{"compound": "cubic Mo4GaSe8", "method": "MACE-MPA-0 (machine-learned potential)", "unit cell volume [Å³]": 1092, "number of atoms in the cell": 52, "volume per atom [Å³]": 21.00}